Calculated properties

With DFT (LDA), we obtain for Fe8Mn3Si5 [Pm-3m, No. 221] (remark: other calculations of this phase find no net moment) a net moment per formula unit of 8.99 μB.

With r2SCAN+rVV10, we obtain for FMoNa3O4 [Pnma, No. 62] a magnetic moment of 0.00 μB/formula unit.

With HSE06+D3, we obtain for AsIn2Sb [I-42d, No. 122] a total spin moment per formula unit of 0.00 μB.

With MVS, we obtain for L12 Fe3Pt a magnetic moment per formula unit of 9.31 μB.

Calculations on Cr2NiO3 [P-3m1] with HSEsol yield a total magnetic moment of 0.00 μB per formula unit.

Calculations on FeRu [Fd-3m, No. 227] with DFT (LDA) (remark: not the ground state) yield a magnetic moment per formula unit of 0.00 μB.

With DFT-r2SCAN, we obtain for CuAlGeSe4 [I-4] a net magnetic moment of 0.00 μB per formula unit.

Calculations on CaNb2O11P2 [C2/c, No. 15] with DFT-r2SCAN yield a total spin moment per formula unit of 0.00 μB.

With DFT-PBEsol, we obtain for Mn2NiPt [I4/mmm, No. 139] (remark: not the ground state) a total spin moment of 8.77 μB/formula unit.

With r2SCAN+rVV10, we obtain for Cs2Se9Sn4 [P1, No. 1] a magnetic moment per formula unit of 0.00 μB.

Calculations on Cl4MnNi [P21212, No. 18] with r2SCAN+U yield a total magnetic moment of 0.00 μB/formula unit.

With DFT-r2SCAN, we obtain for C41Si39 [I-4, No. 82] a total spin moment of 0.00 μB/formula unit.